{"compound": "Ni6Sn2B", "space_group": "Fm-3m", "method": "r2SCAN meta-GGA", "Im ε_inter at ħω = 3 eV": 7.7, "Im ε_inter at ħω = 5 eV": 12}
{"compound": "Ca₇RuN₆", "space_group": "Pbcn", "method": "r2SCAN meta-GGA", "a-axis hole mass mh,a [m_0]": 0.99, "hole effective mass along [001] [m_0]": 1.5, "effective mass of holes in the b direction [m_0]": 9.4}
{"compound": "KSnAsS5", "space_group": "Pbam", "method": "r2SCAN+rVV10", "phonon free energy at 50 K [meV/atom]": 36, "phonon free energy at 100 K [meV/atom]": 31, "phonon free energy at 200 K [meV/atom]": 12, "phonon free energy at 298 K [meV/atom]": -17, "phonon free energy at 600 K [meV/atom]": -149, "phonon free energy at 1000 K [meV/atom]": -383}
{"compound": "SrSb₄O₆Br₂", "space_group": "I4/mmm", "method": "DFT-LDA", "remark": "doubtful: it includes the strain energy of another functional's geometry", "E_f [eV atom⁻¹]": -1.69}
{"compound": "CuAu-I ordered In₀.₅Ga₀.₅As", "space_group": "P-4m2", "system": "mobile electrons", "method": "HSE06 with spin–orbit coupling", "peak relaxation-time-normalized power factor at 600 K with S at least 100 μV K⁻¹ in absolute value [×10¹⁰ W/(m K² s)]": 2.2, "peak relaxation-time-normalized power factor at 900 K with S at least 100 μV K⁻¹ in absolute value [×10¹⁰ W/(m K² s)]": 4.7}
{"compound": "AgMg₃(CO₃)₄", "space_group": "C2", "system": "T = 300 K", "method": "r2SCAN meta-GGA", "phonon frequency below which 50% of the heat is carried for a grain size of 100 nm [cm-1]": 99, "phonon frequency below which 90% of the heat is carried for a grain size of 100 nm [cm-1]": 250}
{"compound": "CaIrSiSn", "space_group": "Cmc21", "system": "at 2 GPa", "method": "HSE06 hybrid DFT", "average volume per atom [Å3/atom]": 20.4}
{"compound": "RbKTl₂Br₄", "space_group": "P2/m", "method": "r2SCAN+rVV10", "E above hull [meV/atom]": 24, "crystal binding energy relative to isolated atoms [eV atom⁻¹]": 2.99, "density [g/cm³]": 4.80, "DFT+SOC formation energy [eV atom⁻¹]": -1.400}
{"compound": "R-3m Ba3As2O8(01-12) on Pnma LaScO3(001)", "method": "r2SCAN+rVV10 with HSE06 band edges", "valence-band offset (Ba₃As₂O₈ minus LaScO₃) [eV]": -1.20, "conduction-band offset (Ba₃As₂O₈ minus LaScO₃) [eV]": -0.77}
{"compound": "cubic CuI(110) on a ferroelectric orthorhombic ZrO₂(110) substrate", "method": "r2SCAN+rVV10", "separation work [J m-2]": 0.62, "minimum interfacial distance [angstrom]": 1.87, "dipole-induced potential shift at the interface [eV]": 1.23}
{"compound": "Ta₅B₂P(001) slab", "space_group": "I4/mcm", "system": "top layer P, then 2 Ta and, on the other side, top layer 2 Ta, then TaB₂", "method": "r2SCAN meta-GGA", "averaged surface energy E_surf [J m-2]": 2.64, "average of the principal surface stresses (mean of both faces, tension positive) [N/m]": 2.9}
{"compound": "Zn4B6O12Te", "space_group": "I-43m", "method": "r2SCAN meta-GGA", "band-gap shift per unit pressure [meV/GPa]": 41.8, "computed volume deformation potential of the band gap aV [eV]": -7.93, "computed direct band gap deformation potential ∂Eg,dir/∂ln V [eV]": -7.93, "bulk modulus of elasticity [GPa]": 190}
{"compound": "Ta2Ge", "space_group": "I4/mmm", "system": "on the lattice of Ta2Sn", "method": "DFT (PBEsol)", "remark": "without LO-TO splitting", "highest phonon wavenumber at q = 0 (without LO–TO splitting) [cm-1]": 151}
{"compound": "RaCo₂N₂", "space_group": "I4/mcm", "method": "r2SCAN meta-GGA", "Fermi-level DOS including spin-orbit effects [per eV per atom]": 0.21}
{"compound": "Mg₂PtAu", "space_group": "P4/mmm", "method": "r2SCAN meta-GGA", "ρλ along the worst axis [×10⁻¹⁶ Ω m²]": 18.3}
{"compound": "K₂Cd(N₃)₄", "space_group": "C2/m", "method": "r2SCAN meta-GGA", "maximum phonon wavenumber [cm-1]": 2257, "maximum ωLO(Γ) [cm-1]": 2257}
{"compound": "c-BP", "system": "Cu at an interstitial site, under the most favorable growth conditions for the defect", "method": "r2SCAN with HSE06 band edges", "defect formation energy of the +1 charge state for EF at the valence band edge [eV]": 3.02, "defect formation energy of the 0 charge state for EF at the valence band edge [eV]": 4.93}
{"compound": "amorphous As34Ge30Te36", "method": "r2SCAN with HSE06's shift", "remark": "a learned potential made the glass; this method failed a lab check: Tauc gap, between like materials", "computed Tauc gap energy ET [eV]": 0.656}
{"compound": "C₁₄H₁₂O₅", "space_group": "P-1", "method": "r2SCAN+rVV10", "mean Bader effective charge QB of C [e]": 0.37, "mean Bader effective charge QB of H [e]": 0.07, "mean Bader effective charge QB of O [e]": -1.20}
{"compound": "antifluorite Li2S", "space_group": "Fm-3m", "system": "at 300 K", "method": "r2SCAN meta-GGA", "lattice thermal conductivity [W/(m K)]": 14, "lattice contribution to thermal conductivity in the isotopically pure limit [W/(m K)]": 14, "lattice thermal conductivity including grain-boundary scattering (100 nm grains) [W/(m K)]": 9.5, "lattice thermal diffusivity αL [mm²/s]": 6.2, "CV per unit volume [MJ/(m³ K)]": 2.25, "anharmonic phonon line width in % of frequency (heat-capacity-weighted average)": 1.5}
{"compound": "Ti₄Co₃Zn", "space_group": "Pmmm", "method": "r2SCAN meta-GGA", "shear elastic modulus [GPa]": 77.8, "Young's modulus [GPa]": 199, "Poisson's ratio (μ)": 0.28, "density [g/cm³]": 6.51, "bulk modulus of elasticity [GPa]": 148, "universal anisotropy factor AU": 0.48}
{"compound": "K₃TbY₂S₆", "space_group": "C2/m", "method": "r2SCAN+rVV10", "me* along a [m_0]": 0.51, "electron effective mass me* along the b direction [m_0]": 0.51, "electron effective mass perpendicular to the ab plane [m_0]": 0.73}
{"compound": "BaLa₂Ag₂In₂", "space_group": "R-3m", "method": "r2SCAN meta-GGA", "real part ε1 of the complex permittivity for 633 nm light": -2.2, "dielectric loss factor ε″ at 633 nm wavelength": 19}
{"compound": "HgSn", "space_group": "Pm-3m", "method": "r2SCAN meta-GGA", "remark": "doubtful", "average nearest-neighbor distance [angstrom]": 3.224}
{"compound": "Ca₂AuZn₄Ge₃", "space_group": "P-4m2", "method": "r2SCAN meta-GGA", "avg. Bader vol. (Ca) [Å³]": 14.3, "avg. Bader vol. (Au) [Å³]": 25.2, "avg. Bader vol. (Zn) [Å³]": 16.1, "avg. Bader vol. (Ge) [Å³]": 23.9}
{"compound": "X1 phase Y₂SiO₅", "system": "Mg substitutional on Y, 4e (0.03, 0.13, 0.23)", "method": "r2SCAN with HSE06 band edges", "remark": "further charges may be stable", "300 K emission peak width (FWHM) for capture of a CBM electron by the 0 charge state [eV]": 0.83}
{"compound": "a-Ge₃₀S₅Se₅₂Te₁₃", "method": "r2SCAN with HSE06's shift", "remark": "a learned potential made the glass; this method failed a lab check: Tauc gap, between like materials", "computed Tauc gap energy ET [eV]": 1.408}
{"compound": "YAgGa₆", "space_group": "P4/mmm", "method": "r2SCAN meta-GGA", "shortest Ga–Ga bond length [angstrom]": 2.38, "minimum Ag–Ga interatomic distance [angstrom]": 2.62, "minimum Y–Ga interatomic distance [angstrom]": 3.31}
{"compound": "Cs₂TlGe₂I₇", "space_group": "C2/m", "method": "r2SCAN+rVV10", "EFG tensor eigenvalue Vzz for Ge [×10²¹ V/m²]": 1.14, "EFG asymmetry parameter η at the Ge site": 0.39, "modulus of the germanium nuclear quadrupole coupling e²Qq/h [MHz]": 5.39, "highest Ge NQR frequency [MHz]": 0.888}
{"compound": "a-ZrO₂ with a crystalline NbZrC₂ metal gate, with 4.5 O/nm² at the interface", "method": "r2SCAN with HSE06 band edges", "remark": "a learned potential made the glass; doubtful", "p-type SBH [eV]": 4.241}
{"compound": "GdBiO₃", "space_group": "R-3", "method": "r2SCAN meta-GGA", "effective mass of conduction electrons within the a–b plane [m_0]": 1.4, "me*[001] [m_0]": 0.40}
{"compound": "Mg₃Al₂N₄", "space_group": "C2/c", "method": "r2SCAN meta-GGA", "number of 3p electrons per aluminum atom in filled states": 0.9, "Al 3p-band center vs. VBM (occupied states) [eV]": -3.35, "number of 2p electrons per nitrogen atom in filled states": 4.8, "N 2p-band center vs. VBM (occupied states) [eV]": -2.18}